DFT results

Ni3PtO (#221) | r2SCAN meta-GGA | nickel 3d density of states at the Fermi energy per eV per nickel atom 0.70 | platinum 5d density of states at the Fermi energy per eV per platinum atom 0.50 | oxygen 2p density of states at the Fermi energy per eV per oxygen atom 0.16
HfGeAs (P4/nmm) | r2SCAN meta-GGA | principal component of the electric field gradient at the hafnium site 2.70 ×10²¹ V/m² | EFG asymmetry parameter η at the Hf site 0.00 | unsigned quadrupole coupling constant (QCC) of Hf 220 MHz | max. NQR freq. (Hf) 47.1 MHz | principal component of the electric field gradient at the germanium site -15.1 ×10²¹ V/m² | EFG asymmetry parameter η at the Ge site 0.00
HfZrCuGe4 (Cmcm) | r2SCAN meta-GGA | plasma frequency ωp 3.60 eV | root-mean-square Fermi velocity 5.81 ×10⁵ m/s | ρ0λ product 23.3 ×10⁻¹⁶ Ω m² | plasma frequency along the direction where it is lowest 2.27 eV | maximum plasma frequency 4.23 eV | product of bulk resistivity and mean free path (ρ0λ) along the optimal axis 17.4 ×10⁻¹⁶ Ω m²
NaGaGe2O6 pyroxene | r²SCAN+rVV10 | incompressibility 103 GPa
ordered FeAs0.5P1.5 (#6) | r2SCAN meta-GGA (remark: signs depend on the cell's orientation) | e31 -0.05 C m⁻² | e32 -0.09 C m⁻² | e33 -0.10 C m⁻² | e35 0.00 C m⁻²
Y3PO3 (#12), holes in the valence band | HSE06 with spin–orbit coupling | max. power factor/τ (T = 300 K) 20 ×10¹⁰ W/(m K² s) | max. power factor/τ (T = 600 K) 49 ×10¹⁰ W/(m K² s) | max. power factor/τ (T = 900 K) 69 ×10¹⁰ W/(m K² s)
wurtzite zinc monoxide, defect pair of substitutional Al on the Zn site and substitutional Mg on the Zn site (Al_Zn–Mg_Zn) | r2SCAN meta-GGA | pair binding energy for Al_Zn[+] + Mg_Zn[0] ⇌ (Al_Zn-Mg_Zn)[+] (positive means attraction) 0.00 eV
CaVZnF6 (P312), +3.6% biaxial strain in the (0001) plane | HSE06 hybrid DFT | calculated Eg 2.86 eV
ordered Hg0.5Zn0.5S (#31) | r2SCAN meta-GGA | electron Fröhlich coupling constant 0.598 | conduction-band polaron binding energy 16 meV | electron polaron effective mass 0.14 m_0 | hole Fröhlich coupling constant 1.26 | polaronic binding energy of a hole 35 meV | mean energy of the longitudinal polar phonons 26 meV
Mg4Pt5In (#123) | r2SCAN meta-GGA | real part ε1 of the complex permittivity for 633 nm light -7.7 | imaginary dielectric function ε2(633 nm) 15
Ti4Au2CN (P-3m1) | r2SCAN meta-GGA | color coordinate L* 76 | color coordinate a* -1 | yellowness (b*) 2 | chroma C* 2
ZnV7O16 (#81) | r²SCAN+U (remark: the magnetic order is undecided) | largest atomic magnetic moment 0.83 μ_B | saturation magnetic polarisation Js 0.18 T | energy of the lowest non-ferromagnetic order relative to the ferromagnetic state 0.0 meV per magnetic atom